Simulation summary

* ordered Sn0.75Si0.25 [P3m1, trigonal]: DFT-PBE volume of the unit cell 257.4 Å³, number of atoms in the cell 8, volume per atom 32.17 Å³
* SrZn3Al4 [P4/mmm, tetragonal]: DFT-PBEsol unit cell volume 151.1 Å³, number of formula units Z 1
* CuPt-type InGaP2: PET-MAD-S 1.6 (machine-learned potential) cell volume (hexagonal axes) 275.4 Å³, number of formula units Z 3
* Li2Pt(OH)6 [P21/c, monoclinic]: DFT-r2SCAN volume of the conventional unit cell (30 atoms) 243.0 Å³
* Mg3Zn [Pm-3m]: DFT-r2SCAN cell volume 78.80 Å³, number of formula units Z 1
* V2Rh3Ir3 [Pmmm, orthorhombic]: DFT-r2SCAN unit cell volume 109.0 Å³, number of atoms in the cell 8
* AgZn2ScSe4 [Pm, monoclinic]: PET-OMat-S (machine-learned potential) unit cell volume 207.0 Å³, number of atoms in the cell 8
* Ba2Rh2In3 [C2/m, monoclinic]: DFT-r2SCAN volume of the unit cell (Z = 2) 370.0 Å³